Calculations on ScV2Fe9 in R-3m with r2SCAN meta-GGA yield a states at the Fermi level per eV per atom of its element (Sc 3d) of 0.19, a states at the Fermi level per eV per atom of its element (V 3d) of 1.12 and a states at the Fermi level per eV per atom of its element (Fe 3d) of 0.37.
With r2SCAN meta-GGA, we obtain for Zn<sub>2</sub>Te<sub>2</sub>O<sub>7</sub> in P1, No. 1 a nearest neighbours (Te–O) of 1.82 Å and a nearest neighbours (Zn–O) of 1.90 Å.
Calculations on Ti substituting for Zr (next to 4 Hf, 4 Zn and 4 Zr) in HfZr4Zn3 in P4/mmm (1 in 16) with HSE06 hybrid DFT (remark: doubtful: it includes the strain energy of another functional's geometry) yield a substitution energy of 0.25 eV.
Calculations on a random substitutional alloy of La<sub>3</sub>Nb<sub>0.2</sub>Sb<sub>0.8</sub>O<sub>7</sub> in Cmcm, No. 63 with r2SCAN meta-GGA yield a mixing energy of -0.4 meV/atom, an interaction parameter of -0.025 eV per shared site, a density of 6.48 g/cm³ and a volume above Vegard's law of 0.0 %.
Calculations on zinc bis(trifluoromethanesulfonyl)imide in P2<sub>1</sub>/c, No. 14 with r²SCAN+rVV10 yield a field gradient Vzz (Zn) of -2.79 ×10²¹ V/m², a field gradient's asymmetry (Zn) of 0.11, a quadrupole coupling size (Zn) of 8.22 MHz, a highest NQR line (Zn) of 2.46 MHz, a field gradient Vzz (N) of 8.99 ×10²¹ V/m² and a field gradient's asymmetry (N) of 0.30.
Calculations on trigonal cesium uranium niobium oxide (CsUNb2O8) in P-3m1 with r²SCAN+U yield a mean Bader basin volume (Cs) of 37.5 Å³, a mean Bader basin volume (U) of 15.7 Å³, a mean Bader basin volume (Nb) of 12.4 Å³ and a mean Bader basin volume (O) of 20.0 Å³.
Calculations on Mg3Ir3Zn2B in P-62m with r2SCAN meta-GGA yield a bulk modulus of 158 GPa.
Calculations on conduction electrons in strontium scandate in Fd-3m, No. 227 with HSE06 + SOC yield a Seebeck coefficient at 900 K (doping 1e+18 per cm³) of -681 μV/K, a Seebeck coefficient at 900 K (doping 1e+19 per cm³) of -483 μV/K, a Seebeck coefficient at 900 K (doping 1e+20 per cm³) of -289 μV/K and a Seebeck coefficient at 900 K (doping 1e+21 per cm³) of -122 μV/K.